DFT results

CoCuHg2 [P4/mmm] was studied in PBE, where its unit cell volume equals 65.02 Å³, its number of atoms in the cell equals 4 and its volume per atom equals 16.25 Å³.

ScCoIrGa4 [P4/mmm] was studied in r2SCAN, where its unit cell volume (7 atoms) equals 105.3 Å³.

Within r2SCAN, SrRu2SiP [I4mm] is found to have a unit cell volume (10 atoms) of 180.3 Å³.

Within r2SCAN, brianite (Na2CaMg(PO4)2) is found to have a unit cell volume of 630.6 Å³, a number of atoms in the cell of 56 and a volume per atom of 11.26 Å³.

Within revPBE0, TlCdRhI6 [P312] is found to have a unit cell volume (Z = 1) of 381.9 Å³ and a volume per atom of 42.44 Å³.

LiAg2NbSeS3 [Cm] was studied in HSE06, where its unit cell volume (Z = 2) equals 460.5 Å³.

Within vdW-DF-cx, Ta3Zn [Pmm2] is found to have a unit cell volume of 68.09 Å³, a number of formula units Z of 1 and a volume per atom of 17.02 Å³.

BaCu3Rh4O12 [Im-3] was studied in r2SCAN, where its unit cell volume equals 415.2 Å³, its number of atoms in the cell equals 40 and its volume per atom equals 10.38 Å³.

ordered Cd0.5Zn0.5S0.25Te0.5Se0.25 [Pm] was studied in Stillinger-Weber (force field), where its unit cell volume equals 218.1 Å³, its number of atoms in the cell equals 8 and its volume per atom equals 27.26 Å³.

AgAu4Sn [F-43m] was studied in MACE-MPA-0 (machine-learned potential), where its unit cell volume (Z = 4) equals 492.8 Å³.

magnesium germanium nitride [I-42d] was studied in B3PW91, where its unit cell volume (Z = 4) equals 187.9 Å³.

NiPdAgIn [Pmmm] was studied in optB88-vdW, where its unit cell volume (4 atoms) equals 63.83 Å³.

NaLa2Si2SBr [R3m] was studied in PBEsol, where its unit cell volume (hexagonal axes, 21 atoms) equals 503.2 Å³ and its volume per atom equals 23.96 Å³.

VAu3 [P4/mmm] was studied in LDA, where its unit cell volume equals 62.52 Å³, its number of atoms in the cell equals 4 and its volume per atom equals 15.63 Å³.

Na6Si3OS8 [P21/c] was studied in optB88-vdW, where its unit cell volume (Z = 4) equals 1567 Å³.

zinc-blende boron phosphide [F-43m] was studied in PBEsol, where its unit cell volume (8 atoms) equals 92.41 Å³.

Within LDA, HfTiAg [I4mm] is found to have a unit cell volume of 105.9 Å³, a number of formula units Z of 2 and a volume per atom of 17.64 Å³.

MnP-type nickel monosilicide [Pnma] was studied in SevenNet-l3i5 (machine-learned potential), where its unit cell volume equals 97.53 Å³ and its number of atoms in the cell equals 8.

Within PBEsol, RhNiAl2 [P4/mmm] is found to have a unit cell volume of 50.28 Å³ and a number of formula units Z of 1.

Within PET-OMat-S (machine-learned potential), In2TeS [Pmn21] is found to have a unit cell volume (8 atoms) of 249.1 Å³.

Within PBE, La2VCrO6 [P4/mmm] is found to have a unit cell volume (10 atoms) of 119.3 Å³.

SrPb2MgNb2O9 [P-3m1] was studied in PBE, where its unit cell volume (15 atoms) equals 201.2 Å³.

Within PBEsol, NbAl2 [I4/mmm] is found to have a unit cell volume (Z = 2) of 96.84 Å³.

Within MACE-MPA-0 (machine-learned potential), Hf6VSb2 [P-62m] is found to have a unit cell volume (9 atoms) of 190.5 Å³.

Within PBEsol, InGaO3 [C2/m] is found to have a unit cell volume of 231.7 Å³ and a number of formula units Z of 4.

cubic aluminum antimonide was studied in PET-OMat-S (machine-learned potential), where its unit cell volume (8 atoms) equals 241.8 Å³.

Within r2SCAN+rVV10, Na2PuHf2Se6 [C2/m] is found to have a unit cell volume (22 atoms) of 557.3 Å³.

Within LDA, Ge3Si3N8 [Pm] is found to have a unit cell volume of 154.6 Å³ and a number of atoms in the cell of 14.

V2Ru [I4/mmm] was studied in PBEsol, where its unit cell volume equals 77.76 Å³, its number of atoms in the cell equals 6 and its volume per atom equals 12.96 Å³.

KTlTcBr6 [P-31c] was studied in r2SCAN+rVV10, where its unit cell volume (18 atoms) equals 619.4 Å³.

Within MACE-MPA-0 (machine-learned potential), MoWAl6 [C2/m] (remark: doubtful: it relaxed to a cell whose proportions differ from the given one's by over 8%) is found to have a unit cell volume of 230.8 Å³ and a number of atoms in the cell of 16.

Within r2SCAN, hafnium monosilicide [Cmcm] is found to have a unit cell volume (8 atoms) of 134.6 Å³.